Computed values

We ran r²SCAN+rVV10 on orthorhombic YAl2GaN4 [Pmm2] and found that its volume of the unit cell is 97.94 Å³ and its number of formula units Z is 1. When monoclinic SrMg2Hf3N6 [C2/m] is calculated with r2SCAN meta-GGA, the cell volume V is 299.3 Å³ and the number of formula units Z is 2. We ran PET-OMAD-S (machine-learned potential) on rhombohedral La2WS6 [R-3] and found that its unit cell volume (hexagonal axes) is 609.3 Å³ and its number of atoms in the cell is 27. When monoclinic Rb2YGaBr6 [P2_1/c] is calculated with r²SCAN+rVV10, the unit cell volume (Z = 2) is 699.8 Å³. We ran DFT (PBE) on AuIn2 [Fm-3m] and found that its conventional cell volume is 305.9 Å³ and its number of formula units Z is 4. We ran GFN1-xTB (tight binding) on tetragonal Ge3Sn [P-4m2] and found that its volume of the conventional unit cell is 104.3 Å³ and its number of formula units Z is 1. We ran SevenNet-0 (machine-learned potential) on monoclinic GeO2 [C2/m] and found that its volume of the unit cell (Z = 24) is 1597 Å³. When monoclinic Hf4Zr4CN [C2/m] is calculated with PET-OMat-S (machine-learned potential), the unit-cell volume (20 atoms) is 378.8 Å³ and the volume per atom is 18.94 Å³. When orthorhombic BaZr2SbTe5 [Imm2] is calculated with r²SCAN+rVV10, the unit-cell volume is 559.8 Å³ and the number of formula units Z is 2. We ran r2SCAN meta-GGA on SrCu4Ag [Cmmm] and found that its unit cell volume (Z = 2) is 201.5 Å³ and its volume per atom is 16.79 Å³. We ran DFT-LDA on Mg6Ir2Au [P-3m1] and found that its unit-cell volume is 146.8 Å³, its number of atoms in the cell is 9 and its volume per atom is 16.32 Å³. When cubic Co2Zn3 [P4_132] is calculated with r2SCAN meta-GGA, the unit cell volume is 248.4 Å³ and the number of formula units Z is 4.